lithium barium gallium fluoride (LiBaGaF₆) in P312 | PBE | volume of the unit cell: 137.3 Å³ | number of formula units Z: 1
Fe₂(OH)₃Cl in C2/m | r2SCAN+U | volume of the unit cell (Z = 4): 411.1 Å³
ZrGeSiN₄ in Imma | PBEsol | volume of the unit cell (28 atoms): 299.2 Å³
ReMoSSe3 in P3m1 | r2SCAN+D3(BJ) | volume of the unit cell (6 atoms): 116.8 Å³
WRu2Zn in P4/mmm | WC | volume of the unit cell: 56.27 Å³ | number of formula units Z: 1 | volume per atom: 14.07 Å³
Ta3RuRh2 in Imma | r2SCAN | volume of the unit cell: 376.6 Å³ | number of atoms in the cell: 24
SrY3HfN5 in P21/m | r2SCAN | volume of the unit cell: 291.6 Å³ | number of formula units Z: 2
potassium thallium copper chloride (K₂TlCuCl₅) in P4/mmm | r2SCAN+U+rVV10 | volume of the unit cell: 235.8 Å³ | number of atoms in the cell: 9
CdBrCl in P3m1 | rev-vdW-DF2 | volume of the unit cell (Z = 1): 80.85 Å³
PtPdGeSi in Pmn2₁ | MACE-MPA-0 (machine-learned potential) | volume of the unit cell: 126.0 Å³ | number of formula units Z: 2
Nb-Ni-Pt compound Nb₂NiPt₃ in C2 | r2SCAN | volume of the unit cell (12 atoms): 182.0 Å³
Zr2TaCo2Si3 in Cmc21 | PBEsol | volume of the unit cell: 465.7 Å³ | number of formula units Z: 4
Sr-Rh-Ga compound SrRh₂Ga₅ in Immm | r2SCAN | volume of the unit cell: 295.8 Å³ | number of atoms in the cell: 16
Ta-V-Co compound Ta₂VCo₃ in R3̄m | PET-OMat-S (machine-learned potential) | volume of the unit cell (hexagonal axes, Z = 3): 237.7 Å³
Ag2ZnGeS4 in Pc | LDA | volume of the unit cell: 325.7 Å³ | number of atoms in the cell: 16 | volume per atom: 20.36 Å³
thulium aluminum silicide (Tm₅Al₂Si) in Fmmm | r2SCAN | volume of the unit cell: 1533 Å³ | number of formula units Z: 8